Calculated properties

Calculations on a neutral Nb vacancy defect in Nb₂Se (C2/m) (4i, frac. coords. 0.22 0 0.12, μ_Nb at the Nb-rich limit) with r2SCAN meta-GGA yield a formation energy before relaxation of 1.13 eV and a net magnetic moment change Δμ of 0.0 μB.
Calculations on Pt₂Te₃ (R-3m) with r2SCAN+rVV10 yield an imaginary part of the dielectric constant due to interband transitions at 3 eV of 12 and an imaginary part of the dielectric constant due to interband transitions at 5 eV of 7.6.
Calculations on LiFeGe2O6 (C2/c) with r2SCAN+U shifted to the HSE06 gap yield a direct absorption onset at α = 1 μm⁻¹ of 4.22 eV, a calculated E_onset − Eg of 0.04 eV, a direct absorption onset at α = 10 μm⁻¹ of 4.70 eV, an absorption coefficient at 589 nm from direct transitions of 0.00 per μm and an ideal solar cell efficiency for a 0.5 μm thick absorber with direct absorption only of 0.0 %.
Calculations on Pm on Cd's site in CdZnS2 (Pna21) with HSE06 hybrid DFT (remark: 4f levels left out) yield a donor level (+1/0) above Ev of 2.65 eV and a donor level (+1/0) below Ec of 0.03 eV.